Calculated properties

Q: What does r2SCAN and r2SCAN+rVV10 give for InTeBr [P21/c]?
A: The highest polar LO phonon frequency is 224 1/cm.

Q: What does r2SCAN and r2SCAN+rVV10 give for monoclinic Mg3Te2Se [#9]?
A: The highest polar LO phonon frequency is 311 1/cm.

Q: What does r2SCAN+U and HSE06 give for triclinic Ba2SmMoO6 [#2]?
A: The highest polar LO phonon frequency is 740 1/cm.

Q: What does r2SCAN meta-GGA give for monoclinic Ba2Zn2As2O [#12]?
A: The highest polar LO phonon frequency is 460 1/cm.

Task: estimate the r2SCAN meta-GGA result for Na2NiH6 [Fm-3m].
Answer: highest polar LO phonon frequency 1858 1/cm

Task: estimate the r2SCAN meta-GGA result for monoclinic LiPrO2 [#14].
Answer: highest polar LO phonon frequency 667 1/cm

Q: What does r2SCAN meta-GGA give for Na2SnTeO6 [P-31c]?
A: The highest polar LO phonon frequency is 692 1/cm.

Task: estimate the r2SCAN meta-GGA result for monoclinic Li2P2S6 [#12].
Answer: highest polar LO phonon frequency 671 1/cm